Computed values

| formula | theory | remark | result |
|---|---|---|---|
| Cu(111) contact to single-layer WSi$_{2}$N$_{4}$ | r²SCAN+rVV10 | - | unrelaxed work of adhesion 0.429 J m-2; interfacial separation d$_{int}$ 3.20 Å; contact work function 4.953 eV; change in vacuum level upon adsorption of the 2D material -0.842 eV |
| TaS$_{2}$ contact to single-layer WSe$_{2}$ | r²SCAN+rVV10 | - | unrelaxed work of adhesion 0.374 J m-2; interfacial separation d$_{int}$ 3.18 Å; contact work function 6.13 eV; change in vacuum level upon adsorption of the 2D material -0.729 eV |
| monolayer PbI2 on graphite | r²SCAN+rVV10 | - | unrelaxed work of adhesion 0.219 J m-2; contact work function 4.28 eV; change in vacuum level upon adsorption of the 2D material 0.0956 eV |
| Ir(100) contact to single-layer α-In$_{2}$Se$_{3}$ (tetrahedral In down) | r²SCAN+rVV10 | the sheet didn't stay whole | unrelaxed work of adhesion 2.54 J m-2; interfacial separation d$_{int}$ 2.11 Å; contact work function 5.74 eV; change in vacuum level upon adsorption of the 2D material -0.413 eV |
| Ru(0001) contact to single-layer phosphorene | r²SCAN+rVV10 | the sheet didn't stay whole | unrelaxed work of adhesion 3.66 J m-2; interfacial separation d$_{int}$ 1.98 Å; contact work function 5.15 eV; change in vacuum level upon adsorption of the 2D material -0.664 eV |
| NiAl(110) contact to single-layer PtSe$_{2}$ | r²SCAN+rVV10 | - | unrelaxed work of adhesion 1.07 J m-2; interfacial separation d$_{int}$ 2.33 Å; contact work function 4.90 eV; change in vacuum level upon adsorption of the 2D material 0.0134 eV |